Calculated properties

Crystal, Space group, System, Method, Ru isomer shift relative to Ru metal [mm/s], Quadrupolar coupling constant at the Ru nucleus [mm/s], Vzz(Ru) [×10²¹ V/m²], Ru-site field-gradient asymmetry parameter
Mo3RuBe8, P3m1, 99Ru Mössbauer spectrum, r²SCAN, -0.10, -0.11, -1.44, 0.00
U2RuPt3Si4, P-4m2, 99Ru Mössbauer spectrum, r²SCAN, -0.38, -0.84, -10.9, 0.00